Fe$_2$S$_3$ (iron(III) sulfide) in R$\bar{3}$c | PET-MAD-S 1.6 (machine-learned potential) | cell volume V (hexagonal axes, 30 atoms) 405.5 Å³
MoP in P-6m2 | DFT-PBE | cell volume V 29.15 Å³ | number of formula units Z 1
Mg$_2$Ir$_2$BeB in P3$_2$12 | DFT-r2SCAN | cell volume V (18 atoms) 239.0 Å³
Hf$_3$Pb$_2$C$_2$ in P$\bar{3}$m1 | DFT-r2SCAN | cell volume V (Z = 1) 132.2 Å³ | volume per atom 18.89 Å³
rutile MgF2 in P42/mnm | PBEsol+D3(BJ) | cell volume V 66.17 Å³ | number of atoms in the cell 6 | volume per atom 11.03 Å³
Gd$_2$Au$_3$Bi$_3$ in Imm2 | DFT-r2SCAN | cell volume V 468.3 Å³ | number of atoms in the cell 16 | volume per atom 29.27 Å³
Pb$_4$Zn$_2$Se$_5$Te in P3m1 | PBE0 | cell volume V 405.1 Å³ | number of atoms in the cell 12
Pb$_2$Ge in Fm$\bar{3}$m | DFT (LDA) | cell volume V (Z = 4) 340.0 Å³
Bi$_2$Te$_3$ (bismuth telluride) in R$\bar{3}$m | PBE+D3(BJ) | cell volume V (hexagonal axes, 15 atoms) 501.3 Å³
WSi$_2$P$_4$ in P6$_3$/mmc | r²SCAN+rVV10 | cell volume V (Z = 2) 260.8 Å³ | volume per atom 18.63 Å³
ScKC2O6 in R-3 | DFT-PBEsol | cell volume V (hexagonal axes) 383.7 Å³ | number of atoms in the cell 30
SnPb$_2$O$_4$ in P1 | r²SCAN+rVV10 | cell volume V 246.6 Å³ | number of atoms in the cell 14
FeRhReO$_6$ in P$\bar{4}$2$_1$m | r²SCAN+rVV10 | cell volume V 188.6 Å³ | number of atoms in the cell 18 | volume per atom 10.48 Å³
hexagonal close-packed nickel | DFT (LDA) | cell volume V 20.08 Å³ | number of atoms in the cell 2 | volume per atom 10.04 Å³
ZnNi$_3$S$_4$ in Pm$\bar{3}$n | r²SCAN+rVV10 | cell volume V (16 atoms) 240.6 Å³
MgPt$_3$Se$_8$ in R$\bar{3}$m | r²SCAN+D3(BJ) | cell volume V (hexagonal axes) 785.3 Å³ | number of formula units Z 3
Hf$_3$RuCN$_3$ in Pm$\bar{3}$m | MACE-MPA-0 (machine-learned potential) | cell volume V (8 atoms) 91.98 Å³
Cr$_2$Te$_3$ (chromium(III) telluride) in R$\bar{3}$ | SevenNet-l3i5 (machine-learned potential) | cell volume V (hexagonal axes) 759.7 Å³ | number of atoms in the cell 30
Ca$_6$Au$_5$In in Cmmm | DFT-r2SCAN | cell volume V 581.8 Å³ | number of formula units Z 2 | volume per atom 24.24 Å³
HfZrTi2N4 in Fmmm | DFT-r2SCAN | cell volume V (32 atoms) 345.5 Å³
Y$_4$PdAg$_2$Ga in R$\bar{3}$m | DFT-r2SCAN | cell volume V (hexagonal axes) 550.6 Å³ | number of formula units Z 3
LiCaNiF$_6$ in C2/c | DFT-r2SCAN | cell volume V (36 atoms) 427.7 Å³
MgHg$_2$As$_2$ in P4$_2$/nmc | r²SCAN+rVV10 | cell volume V 258.1 Å³ | number of atoms in the cell 10
Ba$_2$GaO$_3$Br in P4/nmm | DFT-PBEsol | cell volume V 257.1 Å³ | number of formula units Z 2
Li$_3$MgTl$_4$ in P$\bar{4}$m2 | PET-OMAD-S (machine-learned potential) | cell volume V 180.6 Å³ | number of atoms in the cell 8
wurtzite AlN in P63mc | PET-OMAD-S (machine-learned potential) | cell volume V 41.86 Å³ | number of formula units Z 2
Ta2CrIr in P4/mmm | BEEF-vdW | cell volume V 62.66 Å³ | number of formula units Z 1
Cs$_3$F$_2$Cl in P$\bar{3}$m1 | DFT-HSE06 | cell volume V (6 atoms) 194.2 Å³
ZrGeO$_4$ (zirconium germanate) in Pmn2$_1$ | DFT-PBE | cell volume V 226.1 Å³ | number of formula units Z 2 | volume per atom 18.84 Å³
MgTiIr$_2$ in Fm$\bar{3}$m | DFT-r2SCAN | cell volume V (Z = 4) 233.0 Å³ | volume per atom 14.56 Å³
SrSnSe$_2$ in R$\bar{3}$m | r²SCAN+rVV10 | cell volume V (hexagonal axes, Z = 3) 348.8 Å³ | volume per atom 29.07 Å³
W$_2$TaSi$_6$ in C2/m | DFT-PBE | cell volume V (18 atoms) 252.0 Å³ | volume per atom 14.00 Å³